[r2SCAN meta-GGA] SrRu2Ge2 (space group I4/mmm), (101) surface, ending in Ge over Ru: surface energy σ = 1.6 J/m2
[r2SCAN meta-GGA] Y2Pt3AgGe4 (space group P-4m2): elastic stiffness constant C11 = 172 GPa, elastic stiffness constant C12 = 99.3 GPa, elastic stiffness constant C13 = 124 GPa, elastic stiffness constant C33 = 166 GPa, elastic stiffness constant C44 = 43.7 GPa, elastic stiffness constant C66 = 29.8 GPa
[r2SCAN meta-GGA] MgCaLi2Br4Cl2 (space group P1, No. 1), +2% strain applied along the [010] axis: lowest zone-centre optic mode frequency (negative when imaginary) = 59.67 cm⁻¹, direction-averaged optical dielectric constant = 3.029, directionally averaged long-wavelength refractive index = 1.740
[PET-OMAD-S (machine-learned potential)] barium antimonate (space group P4/mmm, No. 123), +2% biaxial strain parallel to (001) (remark: without LO-TO splitting): ω_max(Γ) = 842 cm⁻¹
[r2SCAN meta-GGA] Y4GeS3 (space group R-3m, No. 166): unscreened intraband plasma energy = 3.58 eV, lowest bare plasma energy over all polarisations = 2.74 eV, lowest plasmon energy = 17.11 eV, plasmonic FOM (−Re ε/Im ε) at 633 nm = 0.13, solar absorptance of an opaque sample = 50 %, VLT (10 nm film) = 55 %
[r2SCAN meta-GGA] RhFe3 (space group P4/mmm, No. 123): Fe 3d partial density of states at the Fermi level per eV per Fe atom = 0.27, Rh 4d partial density of states at the Fermi level per eV per Rh atom = 0.16
[r2SCAN meta-GGA] Ga2PtTi3 (space group P4/mmm, No. 123): E_f = -0.7 eV atom⁻¹
[r2SCAN+rVV10] niobium ditelluride (space group Fmm2, No. 42): calculated band gap in the presence of spin-orbit coupling = 0.00 eV; vs measured: NbTe2 (C2/m): band gap 0 eV (a metal, no gap)
[r2SCAN+rVV10] Fd-3m C(110) on Pbcn Rh2S3(010): minimum atom–atom distance between film and substrate = 1.78 angstrom
[r2SCAN meta-GGA] AsCl11 (space group P-1, No. 2): non-SOC r2SCAN band gap = 1.51 eV
[r2SCAN meta-GGA] InNi6Y12 (space group Im-3, No. 204): volume per atom = 24 Å³/atom
[r2SCAN+rVV10] SnSeTe (25% Te) (space group Pnma, No. 62), random alloy: mean Sn–Se NN distance = 2.77 angstrom, mean Sn–Te NN distance = 2.95 angstrom
[r2SCAN+rVV10] AlPS4 (space group I222), at 600 K: lattice contribution to the thermal conductivity parallel to a = 8.1 W m-1 K-1
[r2SCAN meta-GGA] SnRbIO6 (space group P6_322, No. 182): maximum thickness-shear electromechanical coupling coefficient k² = 0.0 %, largest effective e_31 of a substrate-clamped film = 0.01 C/m², maximum energy harvesting figure of merit = 0 GPa
[DFT (PBEsol)] Ga5Al3N6As2 (space group P3m1): volume per atom = 13 Å³/atom
[HSE06 hybrid DFT] indium(III) phosphide, Cd on the In site neighboring Zn on the In site (remark: the host may rearrange around Cd_In–Zn_In(0)): spin magnetic moment in the 0 charge state = 0 μB
[r2SCAN meta-GGA] AlTi2 (space group P6_3/mmc, No. 194): R at λ = 450 nm = 54 %, R at λ = 550 nm = 52 %, R at λ = 633 nm = 54 %, R at λ = 650 nm = 53 %
[r2SCAN+SOC] zircon-type cerium(IV) silicate: n_i(900 K) = 9e+16 cm^-3
[r2SCAN meta-GGA] OsNa5O4N (space group Cmcm, No. 63): energy above the convex hull = 0.0 meV atom⁻¹, cohesive energy (E_coh) = 4.00 eV atom⁻¹, volumetric mass density = 4.25 g cm⁻³, energy of formation including the spin-orbit interaction = -1.305 eV atom⁻¹
[r2SCAN meta-GGA] AlCa2Si3 (space group Imm2, No. 44): interband contribution to ε_2 at 3 eV = 12, interband contribution to ε_2 at 5 eV = 7.8
[DFT (PBEsol)] AuPdAgLa (space group Pmmm, No. 47): volume per atom = 20 Å³/atom
[r2SCAN+D3(BJ)] molybdenum(IV) sulfide (space group R-3m, No. 166), lattice parameters set to NbS2 values: density of states within about 0.2 eV of the Fermi energy = 0.428 states/eV per atom, Fermi-surface average of v_F = 3.206 10⁵ m/s, polycrystalline shear modulus in the Voigt-Reuss-Hill approximation = 27.11 GPa, isotropic Young's modulus in the Voigt–Reuss–Hill (VRH) scheme = 62.13 GPa, elastic constant C11 = 132.4 GPa, elastic constant C12 = 0.86 GPa; vs measured: unstrained MoS2 (phase not stated): Young's modulus 270 GPa (2D material)
[PBEsol+SOC] IrO2 (space group P42/mnm): critical temperature T_c (Coulomb pseudopotential μ* = 0.10) = 0.00 K, critical temperature T_c (Coulomb pseudopotential μ* = 0.16) = 0.00 K
[r2SCAN meta-GGA] ordered Cd0.75Zn0.25Te (space group Pm, No. 6): cell length a = 7.479 angstrom, unit-cell parameter b = 4.540 angstrom, length of lattice vector c = 7.895 angstrom
[r2SCAN meta-GGA] InRh4La2Sb3 (space group P-4m2, No. 115): magnitude of the In quadrupole coupling constant = 153 MHz, highest nuclear quadrupole resonance frequency of indium = 25.5 MHz
[r2SCAN+rVV10] amorphous Hf–Si–O–N (25 at.% Hf, 13.5 at.% Si, 30.8 at.% O and 30.8 at.% N) (remark: a learned potential made the glass; this method failed its lab check; its conductivities tend to be low): thermal conductivity at 600 K from Allen-Feldman theory = 0.838 W m-1 K-1
[HSE06 hybrid DFT] monoclinic zirconium oxide (space group P2_1/c, No. 14), Cl on the O site neighboring a H interstitial: transition level (4+/2+) above E_v = 0.39 eV, transition level (4+/2+) below E_c = 4.81 eV, transition level (2+/0) above E_v = 3.81 eV, transition level (2+/0) below E_c = 1.40 eV, acceptor ionization energy (0/-) = 4.92 eV, acceptor level (0/-) below E_c = 0.28 eV
[r2SCAN+rVV10] cubic VH2 (111)/rhombohedral MgPSe3 (0001) junction: minimum atom–atom distance between film and substrate = 2.29 angstrom, interface dipole potential step ΔV = -0.39 eV
[r2SCAN meta-GGA] Fr3Ag2F6 (space group I4/mmm): net magnetic moment μ = 0.0 μB per atom
[r2SCAN+rVV10 shifted to the HSE06 gap] ThCuNaTe3 (space group Cmcm, No. 63): calculated E_onset − E_g = 0.33 eV, direct-transition absorption onset at α = 10 × 10⁴ cm⁻¹ = 2.63 eV, 589 nm absorption coefficient due to k-conserving transitions = 3.2 per μm, ideal PCE at 0.5 μm absorber thickness (direct transitions only) = 21.8 %
[r2SCAN+rVV10] ordered Sn0.9375Ge0.0625H4(100) slab (space group P1, No. 1): surface energy σ = 0.1 J/m2
[r2SCAN meta-GGA] Hf2Cr3Ir (space group P63/mmc): volume per atom = 16 Å³/atom